First-principles data

* Co2K3F7 in C2: r2SCAN+U hull distance 0.0 meV per atom, density ρ 3.50 g/cm³